LaAg₆In₆ (Immm, #71) by r²SCAN → elastic constant C44 30.6 GPa, elastic constant C55 41.0 GPa, elastic constant C66 36.8 GPa
TaNi₂Te₂Se (P2₁/m, #11) by r2SCAN+rVV10 → elastic constant C46 13.5 GPa
MgP4 (P21/c) by r²SCAN → elastic constant C44 53.9 GPa, elastic constant C55 37.8 GPa, elastic constant C66 48.1 GPa, elastic constant C15 -4.9 GPa, elastic constant C25 1.3 GPa, elastic constant C35 -12.6 GPa
CsDySiS₄ (P2₁2₁2₁, #19) by r2SCAN+rVV10 and r2SCAN → elastic constant C44 12.0 GPa, elastic constant C55 7.2 GPa, elastic constant C66 17.2 GPa
CuMg2IrO6 (P1) by r²SCAN → elastic constant C24 37.1 GPa, elastic constant C25 -9.5 GPa, elastic constant C26 0.2 GPa, elastic constant C34 24.1 GPa, elastic constant C35 -7.5 GPa, elastic constant C36 -0.6 GPa
La₈NiAg₂ (C2/m, #12) by r²SCAN → elastic constant C11 51.8 GPa, elastic constant C12 26.8 GPa, elastic constant C13 29.1 GPa, elastic constant C22 50.2 GPa, elastic constant C23 32.4 GPa, elastic constant C33 50.5 GPa
Sc₂Fe₃Ru (R3̄m, #166) by r²SCAN → elastic constant C11 216 GPa, elastic constant C12 83.9 GPa, elastic constant C13 88.2 GPa, elastic constant C33 257 GPa, elastic constant C44 70.2 GPa, elastic constant C14 14.0 GPa
NbRh (P2/m, #10) by r²SCAN → elastic constant C11 370 GPa, elastic constant C12 146 GPa, elastic constant C13 166 GPa, elastic constant C22 371 GPa, elastic constant C23 182 GPa, elastic constant C33 359 GPa